Simulation summary

Calculations on Hf2ZrTaO3NS4 (P1) with r2SCAN meta-GGA yield a unit cell volume of 181.8 Å³ and a number of atoms in the cell of 12.